formula	method	aa component of the lattice thermal conductivity tensor at 300 K (BTE with r2SCAN force constants) [W/(m K)]	b-axis κ_l at T = 300 K obtained by solving the BTE with the r²SCAN functional [W/(m K)]	κ_ph ∥ c (300 K, BTE, r2SCAN) [W/(m K)]	phonon mean free path at 50% cumulative lattice thermal conductivity at 300 K (BTE, r2SCAN) [nm]	isotopically pure average lattice thermal conductivity at 300 K (r2SCAN, BTE) [W/(m K)]	Γ_4ph/Γ_total of heat-carrying phonons at 300 K (r2SCAN, BTE) [%]
chalcopyrite magnesium silicon arsenide	r²SCAN	20.92	20.92	21.35	232.0	21.30	11.0